DFT results

crystal & symmetry & theory & remark & result \\
\hline
Ir2Mn & Cmmm & LDA & doubtful & unit cell volume (12 atoms) 153.5 Å³ \\
H2O4TmY & Pm & r2SCAN & - & cell volume 85.60 Å³; number of formula units Z 1 \\
B4Ni2Ta & Immm & PBEsol & - & conventional cell volume 118.9 Å³; number of formula units Z 2 \\
BSc2 & P-6m2 & r2SCAN & - & volume of the unit cell 206.5 Å³; number of formula units Z 4 \\